## LiPd2Sb (space group Fm-3m), on the lattice of YPd2Sb
HSE06 results
density of states within about 0.2 eV of the Fermi energy: 0.391 states/eV per atom
mean Fermi velocity ⟨v_F⟩: 8.558 10⁵ m/s
Hill shear modulus: 9.64 GPa
VRH-averaged elastic modulus E: 26.10 GPa
stiffness matrix element C11: 46.01 GPa
stiffness matrix element C12: 21.54 GPa

## Ge₁₃Ga₉Te₇₈ glass
a learned potential results
volumetric mass density: 5.405 g/cm3
atom density: 28.244 atoms/nm³
⟨r⟩: 2.640

## C12H12O4 (space group P-1)
r2SCAN+rVV10 results
closest C–H contact distance: 1.08 Å
closest C–O contact distance: 1.22 Å
distance between nearest carbon atoms: 1.35 Å

## Au1 Ca1 Ga3 (space group I4mm, tetragonal)
r2SCAN results
electronic density of states at the Fermi level N(E_F): 0.33 per eV per atom

## LaIrSb (space group Pnma)
r2SCAN results
formation energy from the elements: -0.99 eV per atom

## Bi3 Br2 K1 O4 (space group Amm2, orthorhombic)
r2SCAN shifted to the HSE06 gap + spin-orbit coupling results
RI at 589 nm (along a): 2.41
refractive index at 589 nm for light polarized along b: 2.42
refractive index along the c axis at 589 nm: 2.20

## Ge1 Li8 O6 (space group P6₃cm, hexagonal)
r2SCAN results
calculated minimum direct band gap: 4.39 eV

## magnesium tetraboride (space group Pnma, orthorhombic), carbon substitutional on boron, growth environment most conducive to this defect, lattice site 4c (0.22, 0.25, 0.85)
r2SCAN with HSE06 band edges results
remark: further charges may be stable
ΔH_f (E_F = E_VBM + E_g/2): 1.55 eV

## NaBTiO4 (space group I-4), (100) surface, 7.4 Å film
r2SCAN+D3(BJ)-ATM results
surface ionization potential (IP): 5.45 eV

## anatase titanium(IV) oxide, interstitial fluorine
HSE06 results
(+3/+2) defect level above the top of the valence band: 0.32 eV
(+3/+2) defect level below the bottom of the conduction band: 3.35 eV
(+2/+1) defect level above the top of the valence band: 0.94 eV
(+2/+1) defect level below the bottom of the conduction band: 2.73 eV
(+1/-1) defect level above the top of the valence band: 2.43 eV
(+1/-1) defect level below the bottom of the conduction band: 1.24 eV

## Mg3InSn4 (space group P4/mmm)
r2SCAN results
N(E_F) with SOC: 0.45 per eV per atom

## Al1 Cu1 Y1 (space group P6̄2m, hexagonal)
r2SCAN results
superconducting Tc (mu* = 0.10): 0.92 K
superconducting Tc (mu* = 0.16): 0.15 K

## Se1 Te1 (space group Fm3̄m, cubic)
r2SCAN+rVV10 results
cell volume per atom: 26.7 Å3/atom

## Ag2 Br6 Ru1 (space group R3̄, rhombohedral)
optPBE-vdW results
formation energy from the elements: -0.57 eV per atom

## Mg1 Sn6 Sr1 (space group Amm2, orthorhombic)
r2SCAN results
unscreened plasma frequency: 3.87 eV
Fermi-surface rms average of v_F: 6.22 ×10⁵ m/s
bulk resistivity × electron mean free path: 22.5 ×10⁻¹⁶ Ω m²
min. plasma freq.: 3.46 eV
ħω_p (max): 4.21 eV
resistivity scaling figure of merit ρλ for the best axis: 19.8 ×10⁻¹⁶ Ω m²

## InSbO4 (space group P21/c)
r2SCAN results
hole effective mass at 15° from the a axis: 3.9 m_0
hole eff. mass (b direction): 8.8 m_0
hole effective mass at 15° from the normal to the ab plane: 14 m_0

## Cd2 Na1 S1 Sc1 Se3 (space group Cm, monoclinic)
r2SCAN results
ρ_calc: 4.085 g/cm3
average nearest-neighbor distance ⟨d_NN⟩: 2.554 Å
length of lattice vector a: 8.833 Å
unit-cell parameter b: 8.739 Å
lattice constant c: 7.334 Å
conventional unit-cell parameter β: 126.2 degrees

## rubidium dibromoiodate (space group R3̄m, rhombohedral)
HSEsol results
stiffness matrix element C13: 5.67 GPa
stiffness matrix element C33: 18.60 GPa
stiffness matrix element C44: 5.73 GPa
VRH Poisson's ratio: 0.329
speed of sound (longitudinal, polycrystalline): 1.951 km s⁻¹
speed of sound (shear waves, polycrystal): 0.985 km s⁻¹

## La₂₀Al₂₀O₆₀ glass, cobalt substitutional on aluminum, mean value for the sites sampled
HSE06 results
remark: this method missed its lab check; a learned potential made the glass
vertical level position in the gap measured from E_V, charge change +1 to 0: 2.14 eV
vertical (Franck–Condon) +1 → 0 transition level below the CBM: 3.13 eV
vertical level position in the gap measured from E_V, charge change 0 to -1: 3.52 eV
vertical (Franck–Condon) 0 → -1 transition level below the CBM: 1.75 eV
vertical level position in the gap measured from E_V, charge change -1 to 0: 0.95 eV
vertical (Franck–Condon) -1 → 0 transition level below the CBM: 4.32 eV

## Nb1 P1 Ti1 (space group Pnma, orthorhombic)
r2SCAN results
electrical resistivity at 300 K: 35.0 μΩ-cm

## Mg1 N4 Sc1 Zr2 (space group Imma, orthorhombic)
r2SCAN results
principal component of the electric field gradient at the magnesium site: 0.03 ×10²¹ V/m²
principal component of the electric field gradient at the scandium site: 0.29 ×10²¹ V/m²
asymmetry parameter of the electric field gradient at Sc: 0.13
size of the Sc NMR quadrupolar coupling C_Q: 1.57 MHz
highest-frequency Sc NQR line: 0.335 MHz

## Ta2NbWC2 (space group P3m1)
PET-OMat-S (machine-learned potential) results
K_0: 243 GPa

## Ca2 Cu1 Ga4 Pt3 (space group P4̄m2, tetragonal)
r2SCAN results
mean atoms-in-molecules (AIM) charge on Ca: 1.46 e
mean atoms-in-molecules (AIM) charge on Pt: -1.43 e
mean atoms-in-molecules (AIM) charge on Cu: -0.18 e
mean atoms-in-molecules (AIM) charge on Ga: 0.39 e

## barium indium niobate (space group Fm3̄m, cubic), barium-site vacancy, in the growth regime where the defect forms most readily
r2SCAN with HSE06 band edges results
remark: further charges may be stable
ΔH_f (E_F = E_VBM + E_g/2): 0.40 eV